Computed values

When C14 TaCo2 (space group P63/mmc) is calculated with DFT-r2SCAN, the volume of the conventional unit cell (Z = 4) is 154.0 Å³ and the volume per atom is 12.83 Å³.

When PbCuMn2O6 (space group Cmmm) is calculated with r²SCAN+U, the unit cell volume is 218.8 Å³ and the number of formula units Z is 2.

We ran LAK on A15 AuZr$_3$ and found that its unit cell volume is 175.0 Å³ and its number of formula units Z is 2.

When Ag$_3$Ge$_2$ (space group P$\bar{6}$m2) is calculated with DFT-r2SCAN, the volume of the unit cell (5 atoms) is 89.50 Å³ and the volume per atom is 17.90 Å³.

When zinc-blende beryllium selenide is calculated with r²SCAN+D4, the volume of the unit cell (Z = 4) is 136.1 Å³ and the volume per atom is 17.02 Å³.

We ran DFT-r2SCAN on perovskite samarium nickel oxide (space group Pnma) and found that its unit cell volume (20 atoms) is 216.6 Å³.

We ran r²SCAN+rVV10 on ScSe$_3$Si (space group P$\bar{3}$1m) and found that its cell volume V is 243.9 Å³, its number of formula units Z is 2 and its volume per atom is 24.39 Å³.

We ran HISS on ScNbO$_4$ (scandium orthoniobate) (space group C2/m) and found that its unit cell volume is 323.7 Å³ and its number of atoms in the cell is 24.